First-principles data

LDA gives Al2PSb (space group R3m) a unit-cell volume (hexagonal axes) of 287.9 Å³ and a number of formula units Z of 3.

r2SCAN predicts that RbCdInF6 (space group Ima2) has a volume of the conventional unit cell of 716.0 Å³ and a number of formula units Z of 4.

r2SCAN predicts that Co6 Hf4 Sc3 (space group P4/m) has a unit cell volume (Z = 2) of 424.3 Å³ and a volume per atom of 16.32 Å³.

PBEsol gives Ta3W5Mo4 (space group C2/m) a unit cell volume of 383.5 Å³ and a number of atoms in the cell of 24.

SOGGA11 predicts that Ga5 In1 P5 Sb1 (space group P3m1) has a volume of the unit cell of 272.7 Å³ and a number of formula units Z of 1.

PET-OMat-S (machine-learned potential) gives Cr4N (space group Fdd2) a unit cell volume (Z = 8) of 418.4 Å³.

r2SCAN predicts that CoF4 (space group I-43m) has a unit-cell volume (10 atoms) of 157.1 Å³.

r2SCAN predicts that HfZr6RuN8 (space group P2/m) has a cell volume V of 187.7 Å³, a number of formula units Z of 1 and a volume per atom of 11.73 Å³.

r2SCAN+D3(BJ) predicts that B3 In1 N4 (space group C2/m) has a conventional cell volume of 333.1 Å³, a number of atoms in the cell of 32 and a volume per atom of 10.41 Å³.

r2SCAN+rVV10 gives Cl1 F1 I1 Tl3 (space group P2₁/m) a conventional cell volume (12 atoms) of 358.9 Å³.

r2SCAN predicts that C4 Nb1 Zr3 (space group Pm-3m) has a unit cell volume (Z = 1) of 100.5 Å³ and a volume per atom of 12.56 Å³.

PBEsol gives Ag3 Co4 Ru1 (space group P1) a unit cell volume of 105.8 Å³, a number of formula units Z of 1 and a volume per atom of 13.23 Å³.

SevenNet-0 (machine-learned potential) gives O8 Pb1 Ru3 (space group Cmmm) a unit cell volume (Z = 2) of 283.5 Å³ and a volume per atom of 11.81 Å³.

PBEsol predicts that TaCo2B4 (space group Immm) has a unit cell volume (14 atoms) of 115.9 Å³.

r2SCAN gives Ag2 Ba1 S2 (space group P-3m1) a volume of the unit cell of 120.5 Å³ and a number of atoms in the cell of 5.

PBEsol gives I6 Nb1 Rb1 (space group R-3) a cell volume (hexagonal axes, 24 atoms) of 930.2 Å³.

PBEsol gives Mg1 O1 a unit cell volume (8 atoms) of 75.04 Å³.

LDA gives B1 N1 (space group P-6m2) a unit-cell volume of 34.87 Å³ and a number of formula units Z of 2.

PET-OMAD-S (machine-learned potential) predicts that Ti3Cu (space group Pm-3n) has a unit cell volume of 119.2 Å³ and a number of formula units Z of 2.

PBE+U predicts that Co2 F9 Mn1 Rb3 (space group P6₃/mmc) has a cell volume (Z = 2) of 475.5 Å³.

r2SCAN predicts that Li3FeN2 (space group Ibam) has a unit cell volume of 220.1 Å³ and a number of formula units Z of 4.

r2SCAN+rVV10 gives Au1 F6 Pd2 (space group C2/m) a unit cell volume (Z = 2) of 275.4 Å³ and a volume per atom of 15.30 Å³.

PBEsol predicts that Al1 Ca2 Co1 O5 (space group P1) (remark: not the ground state) has a cell volume V of 205.5 Å³, a number of atoms in the cell of 18 and a volume per atom of 11.42 Å³.

r2SCAN predicts that Ba1 O6 Sr1 Zr2 (space group Amm2) has a volume of the unit cell of 291.8 Å³ and a number of formula units Z of 2.

r2SCAN predicts that Nb3 Ta1 Zn8 (space group P3m1) has a unit-cell volume of 176.3 Å³, a number of formula units Z of 1 and a volume per atom of 14.69 Å³.

PBEsol gives Ge1 Pt1 Te1 (space group Pca2₁) a unit cell volume of 245.3 Å³ and a number of formula units Z of 4.

r2SCAN+rVV10 gives Ag1 Cl8 H2 Pt1 (space group C2/m) a unit cell volume (24 atoms) of 526.8 Å³.

HSE06 predicts that Al1 Cl4 Se4 (space group Pca2₁) has a unit-cell volume of 2339 Å³ and a number of atoms in the cell of 72.

HSEsol gives Au1 Sr2 Zn1 (space group R3m) a unit cell volume (hexagonal axes, Z = 3) of 412.0 Å³ and a volume per atom of 34.33 Å³.

rSCAN predicts that Ca2AlTaO6 (space group P4/mmm) has a volume of the unit cell of 115.3 Å³, a number of formula units Z of 1 and a volume per atom of 11.53 Å³.

r2SCAN gives Y3Ru2Te2 (space group R-3m) a conventional cell volume (hexagonal axes, 21 atoms) of 548.5 Å³ and a volume per atom of 26.12 Å³.

r2SCAN gives O21 Sc4 Si6 Y2 (space group C2) a unit cell volume of 788.7 Å³ and a number of atoms in the cell of 66.